compound & symmetry & method & HSE06 conductivity effective mass of electrons [mₑ] & conductivity effective mass of holes from the HSE06 band structure [mₑ] \\
\hline
CdAg$_{2}$SiTeS$_{3}$ & Cm & a thermal average over PBEsol's bands (fitted to HSE06's, with spin-orbit coupling) & 0.210 & 0.913 \\